monoclinic CaC$_8$O$_4$F$_4$·4H$_2$O (P2$_1$/m) by r2SCAN+rVV10 -> elastic tensor component C$_{44}$ 16.9 GPa, elastic tensor component C$_{55}$ 15.5 GPa, elastic tensor component C$_{66}$ 4.4 GPa, elastic tensor component C$_{15}$ 0.7 GPa, elastic tensor component C$_{25}$ -8.1 GPa, elastic tensor component C$_{35}$ 4.4 GPa
tetragonal CaCu$_4$Si$_3$ (P4/mmm) by r²SCAN -> elastic tensor component C$_{11}$ 195 GPa, elastic tensor component C$_{12}$ 49.6 GPa, elastic tensor component C$_{13}$ 76.5 GPa, elastic tensor component C$_{33}$ 206 GPa, elastic tensor component C$_{44}$ 48.6 GPa, elastic tensor component C$_{66}$ 36.3 GPa
monoclinic Cu$_2$ZnSiTe$_3$S (Cm) by r²SCAN -> elastic tensor component C$_{46}$ -1.2 GPa
rhombohedral Y$_3$In$_4$ (R$\bar{3}$) by r²SCAN -> elastic tensor component C$_{11}$ 99.7 GPa, elastic tensor component C$_{12}$ 47.1 GPa, elastic tensor component C$_{13}$ 31.7 GPa, elastic tensor component C$_{33}$ 127 GPa, elastic tensor component C$_{44}$ 11.9 GPa, elastic tensor component C$_{14}$ -2.3 GPa
orthorhombic ZrAg$_3$ (Pmmn) by r²SCAN -> elastic tensor component C$_{11}$ 208 GPa, elastic tensor component C$_{12}$ 78.1 GPa, elastic tensor component C$_{13}$ 69.7 GPa, elastic tensor component C$_{22}$ 166 GPa, elastic tensor component C$_{23}$ 110 GPa, elastic tensor component C$_{33}$ 189 GPa
tetragonal Zr$_5$Ru$_4$Pt (P4/mmm) by r²SCAN -> elastic tensor component C$_{11}$ 304 GPa, elastic tensor component C$_{12}$ 103 GPa, elastic tensor component C$_{13}$ 167 GPa, elastic tensor component C$_{33}$ 211 GPa, elastic tensor component C$_{44}$ 60.6 GPa, elastic tensor component C$_{66}$ 59.6 GPa
cubic TaMn (Pm$\bar{3}$m) by r²SCAN -> elastic tensor component C$_{11}$ 505 GPa, elastic tensor component C$_{12}$ 129 GPa, elastic tensor component C$_{44}$ 100 GPa
monoclinic CuFeAsO$_6$ (C2/c) by r2SCAN+U -> elastic tensor component C$_{11}$ 295 GPa, elastic tensor component C$_{12}$ 134 GPa, elastic tensor component C$_{13}$ 75.4 GPa, elastic tensor component C$_{22}$ 362 GPa, elastic tensor component C$_{23}$ 85.4 GPa, elastic tensor component C$_{33}$ 213 GPa
tetragonal MnFeSn$_4$ (I4/mcm) by r²SCAN -> elastic tensor component C$_{11}$ 143 GPa, elastic tensor component C$_{12}$ 19.7 GPa, elastic tensor component C$_{13}$ 32.5 GPa, elastic tensor component C$_{33}$ 168 GPa, elastic tensor component C$_{44}$ 32.9 GPa, elastic tensor component C$_{66}$ 54.2 GPa
Sr2Ni3 (P-3m1) by r2SCAN+rVV10 -> elastic tensor component C$_{11}$ 124 GPa, elastic tensor component C$_{12}$ 43.1 GPa, elastic tensor component C$_{13}$ 7.6 GPa, elastic tensor component C$_{33}$ 56.2 GPa, elastic tensor component C$_{44}$ 4.7 GPa, elastic tensor component C$_{14}$ -0.8 GPa
tetragonal ordered BeTe$_{0.75}$Se$_{0.25}$ (P$\bar{4}$m2) by r²SCAN -> elastic tensor component C$_{11}$ 131 GPa, elastic tensor component C$_{12}$ 18.8 GPa, elastic tensor component C$_{13}$ 41.2 GPa, elastic tensor component C$_{33}$ 107 GPa, elastic tensor component C$_{44}$ 55.3 GPa, elastic tensor component C$_{66}$ 33.7 GPa
triclinic C$_{10}$H$_5$ClO$_3$ (P$\bar{1}$) by r2SCAN+rVV10 -> elastic tensor component C$_{44}$ 5.4 GPa, elastic tensor component C$_{55}$ 9.0 GPa, elastic tensor component C$_{66}$ 4.4 GPa, elastic tensor component C$_{14}$ 0.2 GPa, elastic tensor component C$_{15}$ 0.6 GPa, elastic tensor component C$_{16}$ -3.2 GPa
hexagonal SrPtZn (P6$_3$/mmc) by r²SCAN -> elastic tensor component C$_{11}$ 123 GPa, elastic tensor component C$_{12}$ 77.5 GPa, elastic tensor component C$_{13}$ 42.0 GPa, elastic tensor component C$_{33}$ 67.0 GPa, elastic tensor component C$_{44}$ 29.1 GPa
MgPSeS2 (C2/m) by r2SCAN+rVV10 -> elastic tensor component C$_{46}$ -1.1 GPa
orthorhombic Nb$_2$Sb$_2$S$_7$ (Imm2) by r2SCAN+rVV10 -> elastic tensor component C$_{11}$ 115 GPa, elastic tensor component C$_{12}$ 24.6 GPa, elastic tensor component C$_{13}$ 15.9 GPa, elastic tensor component C$_{22}$ 97.0 GPa, elastic tensor component C$_{23}$ 9.0 GPa, elastic tensor component C$_{33}$ 14.3 GPa
La6P2Se3S (C2/m) by r2SCAN+rVV10 -> elastic tensor component C$_{11}$ 175 GPa, elastic tensor component C$_{12}$ 26.1 GPa, elastic tensor component C$_{13}$ 32.0 GPa, elastic tensor component C$_{22}$ 134 GPa, elastic tensor component C$_{23}$ 75.0 GPa, elastic tensor component C$_{33}$ 125 GPa
monoclinic W$_2$As$_3$ (C2/m) by r²SCAN -> elastic tensor component C$_{46}$ -9.0 GPa
Sc2AgGa2 (P4/mbm) by r²SCAN -> elastic tensor component C$_{11}$ 160 GPa, elastic tensor component C$_{12}$ 48.3 GPa, elastic tensor component C$_{13}$ 68.4 GPa, elastic tensor component C$_{33}$ 123 GPa, elastic tensor component C$_{44}$ 72.0 GPa, elastic tensor component C$_{66}$ 62.4 GPa
Mg14ZnMnO16 (P4/mmm) by r2SCAN+U -> elastic tensor component C$_{11}$ 298 GPa, elastic tensor component C$_{12}$ 103 GPa, elastic tensor component C$_{13}$ 102 GPa, elastic tensor component C$_{33}$ 299 GPa, elastic tensor component C$_{44}$ 145 GPa, elastic tensor component C$_{66}$ 145 GPa
monoclinic Bi$_2$(SeO$_3$)$_2$(SeO$_4$) (C2/c) by r²SCAN -> elastic tensor component C$_{11}$ 54.0 GPa, elastic tensor component C$_{12}$ 19.4 GPa, elastic tensor component C$_{13}$ 23.4 GPa, elastic tensor component C$_{22}$ 53.0 GPa, elastic tensor component C$_{23}$ 13.2 GPa, elastic tensor component C$_{33}$ 111 GPa
orthorhombic CaSc$_2$Se$_3$ (Immm) by r²SCAN -> elastic tensor component C$_{11}$ 131 GPa, elastic tensor component C$_{12}$ 23.0 GPa, elastic tensor component C$_{13}$ 69.8 GPa, elastic tensor component C$_{22}$ 170 GPa, elastic tensor component C$_{23}$ 22.9 GPa, elastic tensor component C$_{33}$ 135 GPa
triclinic BaAu$_2$GeSeS$_3$ (P1) by r2SCAN+rVV10 -> elastic tensor component C$_{11}$ 86.8 GPa, elastic tensor component C$_{12}$ 29.5 GPa, elastic tensor component C$_{13}$ 28.2 GPa, elastic tensor component C$_{22}$ 43.4 GPa, elastic tensor component C$_{23}$ 29.8 GPa, elastic tensor component C$_{33}$ 39.5 GPa
orthorhombic TiRhPtCu (Pmmm) by r²SCAN -> elastic tensor component C$_{44}$ 135 GPa, elastic tensor component C$_{55}$ 127 GPa, elastic tensor component C$_{66}$ 126 GPa
monoclinic Na$_3$FeO$_3$ (Cc) by r2SCAN+U -> elastic tensor component C$_{44}$ 32.5 GPa, elastic tensor component C$_{55}$ 28.0 GPa, elastic tensor component C$_{66}$ 29.3 GPa, elastic tensor component C$_{15}$ -9.1 GPa, elastic tensor component C$_{25}$ 1.3 GPa, elastic tensor component C$_{35}$ 1.1 GPa
tetragonal Ni$_{12}$Sn$_3$As (P4/mmm) by r²SCAN -> elastic tensor component C$_{11}$ 279 GPa, elastic tensor component C$_{12}$ 146 GPa, elastic tensor component C$_{13}$ 148 GPa, elastic tensor component C$_{33}$ 280 GPa, elastic tensor component C$_{44}$ 102 GPa, elastic tensor component C$_{66}$ 101 GPa
orthorhombic ZrNb$_3$B$_4$ (Pmm2) by r²SCAN -> elastic tensor component C$_{11}$ 508 GPa, elastic tensor component C$_{12}$ 141 GPa, elastic tensor component C$_{13}$ 126 GPa, elastic tensor component C$_{22}$ 462 GPa, elastic tensor component C$_{23}$ 135 GPa, elastic tensor component C$_{33}$ 427 GPa
half-Heusler LiAlSi by r²SCAN -> elastic tensor component C$_{11}$ 141 GPa, elastic tensor component C$_{12}$ 30.6 GPa, elastic tensor component C$_{44}$ 65.8 GPa
tetragonal YRhPdGe$_2$ (P4/nmm) by r²SCAN -> elastic tensor component C$_{11}$ 188 GPa, elastic tensor component C$_{12}$ 110 GPa, elastic tensor component C$_{13}$ 120 GPa, elastic tensor component C$_{33}$ 174 GPa, elastic tensor component C$_{44}$ 40.4 GPa, elastic tensor component C$_{66}$ 70.3 GPa
orthorhombic CaMgPtSn (Cmc2$_1$) by r²SCAN -> elastic tensor component C$_{11}$ 126 GPa, elastic tensor component C$_{12}$ 47.8 GPa, elastic tensor component C$_{13}$ 60.6 GPa, elastic tensor component C$_{22}$ 96.8 GPa, elastic tensor component C$_{23}$ 45.3 GPa, elastic tensor component C$_{33}$ 102 GPa
orthorhombic Zn$_2$VO$_4$ (Imma) by r2SCAN+U -> elastic tensor component C$_{44}$ 86.1 GPa, elastic tensor component C$_{55}$ 83.1 GPa, elastic tensor component C$_{66}$ 41.9 GPa
MgCo2Mn2O8 (Imm2) by r2SCAN+U and HSE06 -> elastic tensor component C$_{11}$ 262 GPa, elastic tensor component C$_{12}$ 88.7 GPa, elastic tensor component C$_{13}$ 127 GPa, elastic tensor component C$_{22}$ 288 GPa, elastic tensor component C$_{23}$ 118 GPa, elastic tensor component C$_{33}$ 225 GPa
orthorhombic LaIrCu (Imma) by r²SCAN -> elastic tensor component C$_{44}$ 47.3 GPa, elastic tensor component C$_{55}$ 43.7 GPa, elastic tensor component C$_{66}$ 23.1 GPa